First-principles data

At the hybrid DFT (HSE06) level, a zirconium–carbon defect pair (Zr_{Ga}–C_{O}) in β-Ga₂O₃ [C2/m] (remark: C_O–Zr_Ga(+5) has rearranged away from the named sites; C_O–Zr_Ga(+5) may not be converged; C_O–Zr_Ga(+4) has rearranged away from the named sites; C_O–Zr_Ga(+4) may not be converged) shows an ε(5+/4+) − Ev of 1.77 eV and an Ec − ε(5+/4+) of 2.41 eV.

At the DFT (r2SCAN) level, a vacancy–oxygen defect pair (Vac_{N}–O_{N}) in beta-Si₃N₄ [P6₃/m] (remark: O_N–v_N(+4) may not be converged; at or just beyond a band edge in HSE06) shows an ε(4+/2+) − Ev of -0.69 eV.

At the PBE0 level, an yttrium–silicon defect pair (Y_{Zr}–Si_{Zr}) in monoclinic ZrO₂ shows an ε(0/-) − Ev of 1.21 eV.

According to hybrid DFT (HSE06), an oxygen vacancy defect in tetragonal scheelite BiVO₄ (remark: further charges may be stable) has an ε(2+/+) − Ev of 2.19 eV and an Ec − ε(2+/+) of 1.10 eV.

At the hybrid DFT (HSE06) level, the lutetium self-interstitial in Lu₃Ga₅O₁₂ (lutetium gallium oxide) [Ia3̄d] (remark: further charges may be stable) shows an ε(3+/+) − Ev of 4.03 eV, an Ec − ε(3+/+) of 1.17 eV, an ε(+/0) − Ev of 5.18 eV and an Ec − ε(+/0) of 0.03 eV.

At the hybrid DFT (HSE06) level, the selenium self-interstitial in Al₂GeSe [I4̄2d] (remark: further charges may be stable) shows an ε(0/2-) − Ev of 1.69 eV and an Ec − ε(0/2-) of 0.12 eV.